Simulation summary

Fr2HgF5 (P4/mmm) | r2SCAN meta-GGA | effective mass of holes in the c direction 0.47 mₑ
TiCrCo2 (P4/mmm) | r2SCAN meta-GGA | net magnetization 1.02 μB/atom
γ-Ag$_{2}$WO$_{4}$ (Fd-3m) | DFT (PBEsol) | mean atomic volume 14.2 A^3/atom
Ba$_{2}$MgAu$_{4}$Si$_{3}$ (P-4m2) | r2SCAN meta-GGA | interband contribution to ε$_{2}$ at 0.5 eV 43 | interband contribution to ε$_{2}$ at 0.75 eV 28 | interband contribution to ε$_{2}$ at 1 eV 23 | interband contribution to ε$_{2}$ at 1.25 eV 16 | interband contribution to ε$_{2}$ at 1.5 eV 14 | interband contribution to ε$_{2}$ at 2 eV 17
Cd$_{3}$NpO$_{6}$ (R-3) | r2SCAN meta-GGA | energy separation to the next valence band of the same spin 0.46 eV | separation of the valence-band edges of the two spin channels 0.12 eV
EuMg$_{3}$Ge$_{3}$ (Cmcm) | r2SCAN meta-GGA | Eu 5d electron count per atom (filled states) 1.7 | europium 5d band centre (filled states only, Fermi level at zero) -3.35 eV | Eu 4f electron count per atom (filled states) 6.9 | europium 4f band centre (filled states only, Fermi level at zero) -0.45 eV | Ge 4s electron count per atom (filled states) 1.5 | germanium 4s band centre (filled states only, Fermi level at zero) -9.10 eV
Ni2TiS3 (P21/m) | r2SCAN+rVV10 | ⟨V$_{Bader}$⟩(Ni) 11.5 Å^3 | ⟨V$_{Bader}$⟩(Ti) 9.1 Å^3 | ⟨V$_{Bader}$⟩(S) 23.0 Å^3
Cu$_{2}$Al$_{2}$Te$_{3}$S (C2), (11-1) facet, Cu-terminated, with Te beneath, from the bulk band edges | HSE06 hybrid DFT | CBM depth below vacuum 3.67 eV
C14 ZrAl2 (P63/mmc) | r2SCAN meta-GGA | Zr root mean square displacement (1D RMSD) at 0 K 0.034 Å | Al root mean square displacement (1D RMSD) at 0 K 0.050 Å
KMnW$_{2}$O$_{8}$ (C2/m) | r2SCAN+U shifted to the HSE06 gap | RI at 589 nm (vibration direction 31° from a) 1.83 | refractive index along the b axis at 589 nm 1.87 | principal index of refraction at λ = 589 nm with vibration direction 35° from c 1.87
Sc2IrPd3Sn4 (P-4m2) | r2SCAN meta-GGA | Drude plasma frequency 3.61 eV | rms electron group velocity at E$_{F}$ 4.00 ×10⁵ m/s | product of resistivity and mean free path 17.6 ×10⁻¹⁶ Ω m² | min. plasma freq. 3.18 eV | ω$_{p}$,max 3.81 eV | ρ$_{0λ}$ along the best axis 15.9 ×10⁻¹⁶ Ω m²
NbMoS$_{2}$Se$_{2}$ (Pm), As on the Se site (AsSe) (site 4 of 4), 1-in-8 replacement | r2SCAN meta-GGA | mean density of states in a window of roughly ±0.4 eV centred on E$_{F}$ 0.376 states/eV per atom
LiScSeS (R3m) | r2SCAN meta-GGA | VB1–VB2 splitting 0.00 eV
K2BaCd2Te4 (C2/m) | HSE06 hybrid DFT | calculated electronic band gap 2.02 eV
Ba$_{2}$CaPd$_{3}$O$_{6}$ (Fmmm) | r2SCAN meta-GGA | 11 component of the elastic stiffness tensor in Voigt notation 143 GPa | 12 component of the elastic stiffness tensor in Voigt notation 47.8 GPa | 13 component of the elastic stiffness tensor in Voigt notation 82.3 GPa | 22 component of the elastic stiffness tensor in Voigt notation 144 GPa | 23 component of the elastic stiffness tensor in Voigt notation 45.1 GPa | 33 component of the elastic stiffness tensor in Voigt notation 144 GPa
CuPt-type In$_{0.5}$Ga$_{0.5}$As, conduction-band electrons | HSE06 + SOC | thermopower S with 1e+18 carriers/cm³ at 600 K -205 uV/K | thermopower S with 1e+19 carriers/cm³ at 600 K -82 uV/K
La$_{3}$Rh$_{2}$Zn$_{9}$ (Immm) | r2SCAN meta-GGA | Zn–Zn nearest-neighbor distance 2.53 Å | Rh–Zn nearest-neighbor distance 2.58 Å | La–Rh nearest-neighbor distance 3.03 Å | La–Zn nearest-neighbor distance 3.06 Å
Y4Ga12Ge (Im-3m) | r2SCAN meta-GGA | real part of the dielectric function at 633 nm -18 | imaginary part of the dielectric function at 633 nm 31
Mg$_{8}$Mn$_{3}$O$_{11}$ (R-3m), at a temperature of 300 K | r2SCAN+U | Λ$_{median}$ of heat-carrying phonons 10 nm | median group speed of heat-conducting phonon modes 3.9 km/s | median heat-carrier lifetime 2.7 ps
BaCaSi (Pnma) | r2SCAN meta-GGA | electron DOS effective mass 0.35 mₑ | effective density of states at the conduction band edge at 300 K 5.3e+18 per cm³ | CB1–CB2 separation 0.45 eV | effective mass of holes 0.99 mₑ | m$_{h}$* (DOS) 1.5 mₑ | N$_{V}$ (300 K) 4.5e+19 per cm³
ZrWS3Te (P3m1) | vdW-DF2 | bulk modulus B 30 GPa
ordered In$_{0.5}$Ga$_{0.5}$N (Pmc2$_{1}$) | r2SCAN + SOC (remark: The undoped crystal's own electrons and holes change the coefficient by 10 μV/K or more up to 10¹⁸ per cm³ at 900 K, and the second set's often at heavier doping and lower temperature too. Those values hang on the gap, and on giving electrons and holes the same relaxation time. r2SCAN usually makes a gap too narrow. HSE06 gives these bands a gap of 1.60 eV) | undoped Seebeck coefficient at 600 K in the density-of-states scattering model -686 uV/K | undoped Seebeck coefficient at 900 K in the density-of-states scattering model -442 uV/K
S$_{2}$Br$_{2}$ (Aea2) | r2SCAN+rVV10 | electric field gradient V$_{zz}$ at S -25.4 ×10²¹ V/m² | S-site field-gradient asymmetry parameter 0.68 | abs(C$_{Q}$) for S 42.7 MHz | frequency of the uppermost S NQR line 22.9 MHz | electric field gradient V$_{zz}$ at Br 73.0 ×10²¹ V/m² | Br-site field-gradient asymmetry parameter 0.09
Ga$_{5}$PAs$_{2}$Sb$_{2}$ (Imm2) | r2SCAN meta-GGA | calculated E$_{g}$ (direct) 0.583 eV